Within r²SCAN+rVV10, monoclinic Ba₄AsS₂Br in P2/m, No. 10 is found to have an electron band mass of 0.43 m0.
hexagonal ErMgAg in P6̄2m, No. 189 was studied in r²SCAN, where its nearest-neighbour bond length d(Mg–Ag) equals 2.78 Å and its nearest-neighbour bond length d(Er–Ag) equals 3.08 Å.
Within r²SCAN+rVV10, CuInTe₂(001) [I4̄2d] with a CuTe(001) [Pmmn] overlayer is found to have a shortest nearest-neighbor distance across the interface of 3.62 Å and an interface dipole barrier of -0.208 eV.
Within r²SCAN+rVV10, Ba₅Sb₄(201) [Cmce] with a TiGe₂(010) [Fddd] overlayer is found to have a shortest nearest-neighbor distance across the interface of 2.79 Å and an interface dipole barrier of 1.97 eV.